{"compound": "non-crystalline As40Se27Te33", "method": "r2SCAN+rVV10", "remark": "a learned potential made the glass", "mean Born charge (As) [e]": 1.27, "mean Born charge (Se) [e]": -1.37, "mean Born charge (Te) [e]": -0.41}
{"compound": "non-crystalline Hf0.51Sr0.3Zr0.19O1.7", "method": "r2SCAN+rVV10", "remark": "a learned potential made the glass", "mean Born charge (Hf) [e]": 4.67, "mean Born charge (O) [e]": -2.40, "mean Born charge (Sr) [e]": 2.58, "mean Born charge (Zr) [e]": 4.84}
{"compound": "non-crystalline Hf0.61Ba0.39OxNy (N/(N+O) = 0.44)", "method": "r2SCAN+rVV10", "remark": "a learned potential made the glass", "mean Born charge (Ba) [e]": 2.80, "mean Born charge (Hf) [e]": 4.09, "mean Born charge (N) [e]": -2.98, "mean Born charge (O) [e]": -2.52}
{"compound": "amorphous Al70Zr24Si6 oxide", "method": "r2SCAN+rVV10", "remark": "a learned potential made the glass", "mean Born charge (Al) [e]": 2.86, "mean Born charge (O) [e]": -2.02, "mean Born charge (Si) [e]": 3.34, "mean Born charge (Zr) [e]": 4.67}
{"compound": "non-crystalline Hf0.59Si0.3Al0.11O1.945", "method": "r2SCAN+rVV10", "remark": "a learned potential made the glass", "mean Born charge (Al) [e]": 2.92, "mean Born charge (Hf) [e]": 4.71, "mean Born charge (O) [e]": -2.13, "mean Born charge (Si) [e]": 3.44}
{"compound": "amorphous In66Sn23Al11 oxide", "method": "r2SCAN+rVV10", "remark": "a learned potential made the glass", "mean Born charge (Al) [e]": 2.85, "mean Born charge (In) [e]": 3.28, "mean Born charge (O) [e]": -2.10, "mean Born charge (Sn) [e]": 3.96}
{"compound": "amorphous Hf95Si5 oxynitride with 50% N", "method": "r2SCAN+rVV10", "remark": "a learned potential made the glass", "mean Born charge (Hf) [e]": 4.91, "mean Born charge (N) [e]": -3.33, "mean Born charge (O) [e]": -2.73, "mean Born charge (Si) [e]": 3.47}
{"compound": "non-crystalline Hf0.87Si0.13OxNy (N/(N+O) = 0.07)", "method": "r2SCAN+rVV10", "remark": "a learned potential made the glass", "mean Born charge (Hf) [e]": 4.97, "mean Born charge (N) [e]": -2.92, "mean Born charge (O) [e]": -2.45, "mean Born charge (Si) [e]": 3.46}
{"compound": "non-crystalline (SiO2)0.592(CaO)0.408", "method": "r2SCAN+rVV10", "remark": "a learned potential made the glass", "mean Born charge (Ca) [e]": 2.34, "mean Born charge (O) [e]": -1.75, "mean Born charge (Si) [e]": 3.09}
{"compound": "amorphous La60Zr40 oxide", "method": "r2SCAN+rVV10", "remark": "a learned potential made the glass", "mean Born charge (La) [e]": 4.19, "mean Born charge (O) [e]": -2.63, "mean Born charge (Zr) [e]": 4.92}
{"compound": "amorphous Sn71Mg29 oxide", "method": "r2SCAN+rVV10", "remark": "a learned potential made the glass", "mean Born charge (Mg) [e]": 2.14, "mean Born charge (O) [e]": -2.02, "mean Born charge (Sn) [e]": 4.00}
{"compound": "amorphous Si61Ba39 oxide", "method": "r2SCAN+rVV10", "remark": "a learned potential made the glass", "mean Born charge (Ba) [e]": 2.62, "mean Born charge (O) [e]": -1.80, "mean Born charge (Si) [e]": 3.08}
{"compound": "amorphous In39Ga30Zn19Sn12 oxide", "method": "r2SCAN+rVV10", "remark": "a learned potential made the glass", "mean Born charge (Ga) [e]": 2.95, "mean Born charge (In) [e]": 3.26, "mean Born charge (O) [e]": -2.08, "mean Born charge (Sn) [e]": 3.96, "mean Born charge (Zn) [e]": 2.18}
{"compound": "non-crystalline Ta0.2857O0.7143", "method": "r2SCAN+rVV10", "remark": "a learned potential made the glass", "mean Born charge (O) [e]": -2.54, "mean Born charge (Ta) [e]": 6.35}
{"compound": "non-crystalline Al0.52B0.48OxNy (N/(N+O) = 0.24)", "method": "r2SCAN+rVV10", "remark": "a learned potential made the glass", "mean Born charge (Al) [e]": 2.78, "mean Born charge (B) [e]": 2.11, "mean Born charge (N) [e]": -2.03, "mean Born charge (O) [e]": -1.78}
{"compound": "non-crystalline Si0.54H0.46 (ρ = 1.704 g/cm³)", "method": "r2SCAN+rVV10", "remark": "a learned potential made the glass", "mean Born charge (H) [e]": -0.52, "mean Born charge (Si) [e]": 0.45}